Na₃Np₃HfS₈ (No. 166) by r2SCAN shifted to the HSE06 gap -> theoretical maximum power conversion efficiency of a 0.5 μm thick solar cell from direct absorption 28.3 %